Compound, Symmetry, Theory, Remark, Result, experimental value
CuAu-type copper indium disulfide, -, HSE, -, theoretical direct gap Eg^dir 1.13 eV, "CuInS2 (tetragonal, I-42d): band gap 1.5 eV (direct)"
monoclinic Tl₂ZrCl₄I₂, C2/m, GGA-PBEsol, -, conduction-band effective mass 1.51 mₑ, -
orthorhombic TiMo₂B₄, Immm, PET-OMAD-S (machine-learned potential), -, softest optical mode frequency at q = 0 (negative if unstable) 178.2 cm-1, -
amorphous Hf50Zr36Mg14 oxide, -, r²SCAN+rVV10, a learned potential made the glass, mass density ρm 7.344 g/cm3; Young's modulus (Y) 139.872 GPa; avg. CN of cations 6.243; bond length averaged over all bonds 2.105 Å; per-atom formation energy -3.619 eV per atom, -